DFT results

formula  symmetry  system  theory  remark  result
β-Si3N4  -  substitutional cadmium impurity at the silicon site (CdSi)  DD-RSH-CAM  further charges may be stable  zero-phonon energy for electron capture at a centre of charge -1 4.63 eV; relaxation energy for electron capture in charge state -1 0.98 eV; mean energy of the phonons coupled to electron capture by a center of charge -1 92 meV; Huang–Rhys factor (lower bound) for electron capture in the -1 charge state 10.7; configuration-coordinate crossing-point barrier for electron capture by the -1 charge state 3.41 eV; PL peak position for radiative electron capture by the -1 charge state 3.65 eV
RbMoO3(IO3)  Pna21  substitutional tantalum impurity at the molybdenum site (TaMo)  r2SCAN with HSE06 band edges  -  zero-phonon energy for electron capture at a centre of charge 0 2.28 eV; relaxation energy for electron capture in charge state 0 1.18 eV; mean energy of the phonons coupled to electron capture by a center of charge 0 52 meV; Huang–Rhys factor (lower bound) for electron capture in the 0 charge state 22.6; configuration-coordinate crossing-point barrier for electron capture by the 0 charge state 0.26 eV; PL peak position for radiative electron capture by the 0 charge state 1.10 eV
In2TeO6  P321  substitutional carbon impurity at the oxygen site (CO), Wyckoff position 6g (0.09, 0.21, 0.22)  r2SCAN with HSE06 band edges  further charges may be stable  ZPL energy for hole capture by the +3 charge state 2.47 eV; Franck–Condon relaxation energy on hole trapping by the +3 charge state 0.98 eV; mean phonon energy Eph for capture of a hole by the +3 charge state 65 meV; lower-bound Huang-Rhys factor for capture of a hole by the defect with charge +3 15.1; free-to-bound emission peak (radiative hole capture, initial q = +3) 1.49 eV
ordered Ga0.75Al0.25P  I-42m  gallium vacancy (VGa), Wyckoff 4d, x = 0, y = 0.5, z = 0.25  r2SCAN with HSE06 band edges  -  ZPL energy for hole capture by the 0 charge state 1.37 eV; Franck–Condon relaxation energy on hole trapping by the 0 charge state 0.44 eV; mean phonon energy Eph for capture of a hole by the 0 charge state 24 meV; lower-bound Huang-Rhys factor for capture of a hole by the defect with charge 0 18.6; classical nonradiative hole-trapping barrier (defect charge 0 before capture) 0.48 eV; free-to-bound emission peak (radiative hole capture, initial q = 0) 0.92 eV
Sc2W3O12  Pbcn  substitutional fluorine impurity at the oxygen site (FO), 8d site (0.17, 0.36, 0.2)  r2SCAN with HSE06 band edges  -  ZPL energy for hole capture by the 0 charge state 4.24 eV; Franck–Condon relaxation energy on hole trapping by the 0 charge state 1.75 eV; mean phonon energy Eph for capture of a hole by the 0 charge state 60 meV; lower-bound Huang-Rhys factor for capture of a hole by the defect with charge 0 29.0; classical nonradiative hole-trapping barrier (defect charge 0 before capture) 0.88 eV; free-to-bound emission peak (radiative hole capture, initial q = 0) 2.49 eV
GeO  Pca21  substitutional aluminum impurity at the germanium site (AlGe)  r2SCAN+rVV10 with HSE06 band edges  -  ZPL energy for hole capture by the -1 charge state 1.44 eV; Franck–Condon relaxation energy on hole trapping by the -1 charge state 1.05 eV; mean phonon energy Eph for capture of a hole by the -1 charge state 28 meV; classical nonradiative hole-trapping barrier (defect charge -1 before capture) 0.04 eV
SrCa(CO3)2  Pmc21  substitutional lanthanum impurity at the calcium site (LaCa)  r2SCAN with HSE06 band edges  further charges may be stable  ZPL energy for hole capture by the -1 charge state 5.04 eV; Franck–Condon relaxation energy on hole trapping by the -1 charge state 1.71 eV; mean phonon energy Eph for capture of a hole by the -1 charge state 100 meV; lower-bound Huang-Rhys factor for capture of a hole by the defect with charge -1 17.0; classical nonradiative hole-trapping barrier (defect charge -1 before capture) 1.63 eV; free-to-bound emission peak (radiative hole capture, initial q = -1) 3.33 eV
BaAl2Ge2O8 feldspar  -  substitutional fluorine impurity at the oxygen site (FO), 8f lattice site located at 0.05, 0.12, 0.99  r2SCAN with HSE06 band edges  -  ZPL energy for hole capture by the -1 charge state 3.91 eV; Franck–Condon relaxation energy on hole trapping by the -1 charge state 2.00 eV; mean phonon energy Eph for capture of a hole by the -1 charge state 48 meV; classical nonradiative hole-trapping barrier (defect charge -1 before capture) 0.45 eV; free-to-bound emission peak (radiative hole capture, initial q = -1) 1.91 eV; emission FWHM at 300 K for hole capture in charge state -1 0.86 eV
high-pressure clinoenstatite (MgSiO3)  -  substitutional aluminum impurity at the silicon site (AlSi)  r2SCAN with HSE06 band edges  -  zero-phonon energy for electron capture at a centre of charge 0 5.06 eV; relaxation energy for electron capture in charge state 0 1.38 eV; mean energy of the phonons coupled to electron capture by a center of charge 0 76 meV; Huang–Rhys factor (lower bound) for electron capture in the 0 charge state 18.1; configuration-coordinate crossing-point barrier for electron capture by the 0 charge state 2.46 eV; PL peak position for radiative electron capture by the 0 charge state 3.68 eV
SrGa2O4  P21/c  substitutional lithium impurity at the strontium site (LiSr), 4e Wyckoff site, (x, y, z) = (0.22, 0.61, 0.23)  DD-RSH-CAM  -  zero-phonon energy for electron capture at a centre of charge 0 4.06 eV; relaxation energy for electron capture in charge state 0 1.70 eV; mean energy of the phonons coupled to electron capture by a center of charge 0 52 meV; Huang–Rhys factor (lower bound) for electron capture in the 0 charge state 32.8; configuration-coordinate crossing-point barrier for electron capture by the 0 charge state 0.82 eV; PL peak position for radiative electron capture by the 0 charge state 2.36 eV
SrCaMgSbAs  Cmc21  Ni on Mg's site  r2SCAN+rVV10 with HSE06 band edges  -  ZPL energy for hole capture by the -1 charge state 0.81 eV; Franck–Condon relaxation energy on hole trapping by the -1 charge state 0.16 eV; free-to-bound emission peak (radiative hole capture, initial q = -1) 0.65 eV; emission FWHM at 300 K for hole capture in charge state -1 0.22 eV
ordered Mg0.5Cd0.5Te  Pmn21  tellurium antisite on the cadmium site (TeCd)  r2SCAN+rVV10 with HSE06 band edges  -  ZPL energy for hole capture by the -2 charge state 1.37 eV; Franck–Condon relaxation energy on hole trapping by the -2 charge state 0.35 eV; mean phonon energy Eph for capture of a hole by the -2 charge state 19 meV; lower-bound Huang-Rhys factor for capture of a hole by the defect with charge -2 18.7; classical nonradiative hole-trapping barrier (defect charge -2 before capture) 0.74 eV; free-to-bound emission peak (radiative hole capture, initial q = -2) 1.02 eV
rhombohedral Ca3SiO5  R3m  substitutional nitrogen impurity at the oxygen site (NO), 9b position, fractional coordinates 0.12, 0.88, 0.46  r2SCAN with HSE06 band edges  The perfect crystal gains by a distortion that a defect or a carrier set off in another calculation, so it is probably unstable at 0 K, and these numbers are for the undistorted form  zero-phonon energy for electron capture at a centre of charge 0 3.17 eV; relaxation energy for electron capture in charge state 0 1.32 eV; mean energy of the phonons coupled to electron capture by a center of charge 0 64 meV; Huang–Rhys factor (lower bound) for electron capture in the 0 charge state 20.6; PL peak position for radiative electron capture by the 0 charge state 1.85 eV
C8H14ClGaN6S2  P-1  Cl vacancy  r2SCAN+rVV10 with HSE06 band edges  -  ZPL energy for hole capture by the 0 charge state 1.23 eV; Franck–Condon relaxation energy on hole trapping by the 0 charge state 0.30 eV; mean phonon energy Eph for capture of a hole by the 0 charge state 119 meV; classical nonradiative hole-trapping barrier (defect charge 0 before capture) 0.71 eV; free-to-bound emission peak (radiative hole capture, initial q = 0) 0.93 eV; emission FWHM at 300 K for hole capture in charge state 0 0.45 eV
wolframite-type ZnWO4  -  substitutional carbon impurity at the oxygen site (CO), Wyckoff position 4g (0.28, 0.39, 0.06)  r2SCAN with HSE06 band edges  further charges may be stable  zero-phonon energy for electron capture at a centre of charge +3 2.24 eV; relaxation energy for electron capture in charge state +3 1.09 eV; PL peak position for radiative electron capture by the +3 charge state 1.15 eV; full width at half maximum of the emission band at 300 K for electron capture at charge +3 0.65 eV
Li4Ca(BO3)2  Pnnm  substitutional sodium impurity at the calcium site (NaCa)  r2SCAN with HSE06 band edges  further charges may be stable  zero-phonon energy for electron capture at a centre of charge 0 4.91 eV; relaxation energy for electron capture in charge state 0 1.50 eV; mean energy of the phonons coupled to electron capture by a center of charge 0 91 meV; Huang–Rhys factor (lower bound) for electron capture in the 0 charge state 16.5; configuration-coordinate crossing-point barrier for electron capture by the 0 charge state 1.94 eV; PL peak position for radiative electron capture by the 0 charge state 3.41 eV